Calculated properties

* YCo5 [P6/mmm], double counting: fixed, kelvin: 1200: PBEsol+DMFT at 1200 K with a fixed double counting magnetic ions' share of the states at the poorer edge of the gap by DMFT, taken as 0 if there is no gap or a wide band sets it 0.0 %
* VCrRh6 [Fm-3m], u: 5.2, double counting: fixed, kelvin: 600: PBEsol+DMFT at 600 K with U = 5.2 eV and a fixed double counting magnetic ions' share of the states at the poorer edge of the gap by DMFT, taken as 0 if there is no gap or a wide band sets it 0.0 %
* CaMnO2 [P42/mmc], double counting: following, kelvin: 600: PBEsol+DMFT at 600 K magnetic ions' share of the states at the poorer edge of the gap by DMFT, taken as 0 if there is no gap or a wide band sets it 0.0 %, mean lasting moment of the Mn atoms by DMFT 4.9 μB
* RbNiWCl6 [Pmma], double counting: following, kelvin: 600: PBEsol+DMFT at 600 K magnetic ions' share of the states at the poorer edge of the gap by DMFT, taken as 0 if there is no gap or a wide band sets it 0.0 %